r2SCAN run on ZnPt3Ba3 (space group C2/m) finished: calculated band-gap energy = 0.00 eV
r2SCAN+rVV10 run on orthorhombic Ba3P4 (100) covered by orthorhombic PtO2 (100) finished: work per unit area to separate the interface into two free surfaces = 2.90 J/m2, closest atomic contact across the interface = 1.61 Å, interfacial dipole = 2.93 eV
r2SCAN run on Au3AgCa4 (space group Pmm2) finished: interband ε_2 at 3 eV = 5.3, interband ε_2 at 5 eV = 4.4
r2SCAN+U run on Ca7NiIr2O12 (space group R32) finished: atomic volume = 12.4 Å^3/atom
r2SCAN run on (010)-oriented SnBaLi2 surface (space group Pmmn) finished: workfunction = 2.54 eV
phonons at Γ and the response to a field (r2SCAN) run on chalcopyrite InAgSe2 (space group I-42d), temperature: 900, bands: hse06, carriers: electrons, doping: 19 finished: static dielectric constant used in AMSET = 11.5, effective polar optical phonon energy = 23 meV
HSE06 run on NbCs2Cl2F4 (space group C2/m) finished: largest sphere-integrated Nb moment magnitude = 0.47 μB
r2SCAN+U run on NiFe2P3O12 (space group R-3c) finished: mean phonon frequency ⟨ω⟩ for Ni atoms = 178 cm-1, mean phonon frequency ⟨ω⟩ for Fe atoms = 248 cm-1, mean phonon frequency ⟨ω⟩ for P atoms = 592 cm-1, mean phonon frequency ⟨ω⟩ for O atoms = 487 cm-1